Calculations on W4Al17 (space group C2/c) with r2SCAN meta-GGA yield a plasma frequency of 2.44 eV, a rms Fermi velocity of 3.79 ×10⁵ m/s, a resistivity times mean free path of 37.2 ×10⁻¹⁶ Ω m², a lowest plasma frequency of 1.50 eV, a highest plasma frequency of 2.96 eV and a resistivity times mean free path along best axis of 26.4 ×10⁻¹⁶ Ω m².

Calculations on CaMg5Ag2 (space group Immm) with r2SCAN meta-GGA yield a unscreened plasma energy of free electrons of 6.30 eV, a least unscreened plasma energy over polarisations of 5.93 eV, a lowest plasmon of 9.66 eV, a plasmonic quality −ε1/ε2 at 633 nm of 1.8, a sunlight absorbed by an opaque piece of 17 % and a daylight through a 10 nm film of 34 %.